Computed values

Task: estimate the PBEsol result for VMoSi4 in Cmmm.
Answer: volume of the conventional unit cell (12 atoms) 155.1 Å³

Task: estimate the PET-OMat-S (machine-learned potential) result for bismuth oxyselenide in I4/mmm.
Answer: volume of the conventional unit cell (Z = 2) 190.6 Å³ and volume per atom 19.06 Å³

Task: estimate the vdW-DF3-opt1 result for AuAg in P-6m2.
Answer: volume of the conventional unit cell 34.28 Å³, number of formula units Z 1 and volume per atom 17.14 Å³

Q: What does PBE+D3(BJ) give for Ga2Sb2SeTe5 in Cm?
A: The volume of the conventional unit cell (20 atoms) is 558.3 Å³.